Crystal	Space group	Theory	Result
InScO₃	Imma	optB88-vdW	unit cell volume 251.1 Å³; number of formula units Z 4
Sr4Pd8InGa3	Fmm2	PET-OMat-S (machine-learned potential)	unit cell volume 1480 Å³; number of formula units Z 4
Ba6PtS5	C2/m	DFT (PBEsol)	unit cell volume (Z = 2) 758.2 Å³; volume per atom 31.59 Å³
Zn₄Se₂TeS	Pm	HSE06 hybrid DFT	unit cell volume 189.8 Å³; number of formula units Z 1
ordered BaMg₂Zn₀.₅Cd₀.₅Au	P4mm	r2SCAN meta-GGA	unit cell volume 527.5 Å³; number of atoms in the cell 20
InGaPAs	P3m1	r2SCAN meta-GGA	unit cell volume 96.94 Å³; number of formula units Z 1; volume per atom 24.24 Å³
Mo₇Rh	P4/mmm	MACE-MPA-0 (machine-learned potential)	unit cell volume (Z = 1) 124.0 Å³
lutetium monosulfide (LuS)	P6₃/mmc	PET-OMAD-S (machine-learned potential)	unit cell volume (4 atoms) 77.00 Å³
oxygen (O)	I4/mmm	rVV10	unit cell volume 43.46 Å³; number of atoms in the cell 4; volume per atom 10.87 Å³
CaAs₂	C2/m	r2SCAN meta-GGA	unit cell volume 292.0 Å³; number of atoms in the cell 12; volume per atom 24.33 Å³
Li₃NbTe₂S₂	Cmm2	PET-OMAD-S (machine-learned potential)	unit cell volume 487.9 Å³; number of atoms in the cell 16
Sb₂Se₂Te	R3̄m	PBE+D3(BJ)	unit cell volume (hexagonal axes, Z = 3) 417.8 Å³